Formula; Space group; Method; Result
orthorhombic SrMgHfTiO6; Pmmm; PBEsol; "unit cell volume 124.3 Å³; number of atoms in the cell 10"
monoclinic Nb2OTe2; C2/m; r²SCAN+rVV10; "volume of the conventional unit cell 3286 Å³; number of atoms in the cell 150"
tetragonal Ge3Si; P-4m2; r2SCAN; unit cell volume (4 atoms) 88.57 Å³
orthorhombic InRhTiO5; Pna21; r²SCAN+U; "volume of the conventional unit cell 343.0 Å³; number of formula units Z 4; volume per atom 10.72 Å³"
famatinite-type Cu3AsSe4; -; r²SCAN+rVV10; volume of the unit cell (Z = 2) 337.3 Å³
monoclinic SiBr2F2; C2/c; r²SCAN+rVV10; "cell volume V (20 atoms) 477.2 Å³; volume per atom 23.86 Å³"
tetragonal Bi3O2SCl3; P4mm; r²SCAN+rVV10; volume of the conventional unit cell (Z = 1) 198.0 Å³
monoclinic Mg3CdF8; P2/m; PBEsol; "cell volume V 288.3 Å³; number of atoms in the cell 24"